Calculated properties

At the r2SCAN+rVV10 level, RbTlAgI<sub>3</sub> [P2<sub>1</sub>/m, no. 11] shows an energy above the convex hull of 48 meV atom⁻¹, an E<sub>coh</sub> of 2.66 eV atom⁻¹, a ρ<sub>calc</sub> of 5.10 g/cm^3 and a formation energy with SOC of -0.834 eV atom⁻¹. At the r2SCAN meta-GGA level, Ba<sub>16</sub>Nb<sub>5</sub>N<sub>19</sub> [P-1, no. 2] shows an energy above the convex hull of 0.0 meV atom⁻¹, an E<sub>coh</sub> of 5.02 eV atom⁻¹ and a ρ<sub>calc</sub> of 5.74 g/cm^3.